DFT results

compound  space group  functional  remark  net magnetic moment per formula unit [μB]
InTa₃N₆  Ia3̄  DFT (r2SCAN)  -  0.00
Cr₃MnS₄  P2/m  DFT-PBEsol  not the ground state  10.17
PbSb2O6-type SrSb₂O₆  P3̄1m  DFT (r2SCAN)  -  0.00
Mn₆AlSi  P4/mmm  DFT (r2SCAN)  -  3.03
Mn₃S₄  P1̄  r2SCAN+rVV10  -  0.00
holmium gallium garnet (Ho₃Ga₅O₁₂)  -  DFT (r2SCAN)  4f moments left out  0.00
Zn₃SiAs₂Se₂  P4̄m2  r2SCAN+rVV10  -  0.00
Ba₂MnZn₂As₂O₂  I4/mmm  DFT (r2SCAN)  -  0.00